Calculated properties

YCrO$_4$ [No. 98] was studied in r²SCAN+U, where its vibrational entropy (50 K) equals 6.0 J/(mol K), its vibrational entropy (100 K) equals 27.6 J/(mol K), its vibrational entropy (200 K) equals 76.8 J/(mol K), its vibrational entropy (298 K) equals 117.6 J/(mol K), its vibrational entropy (600 K) equals 205.8 J/(mol K) and its vibrational entropy (1000 K) equals 277.8 J/(mol K).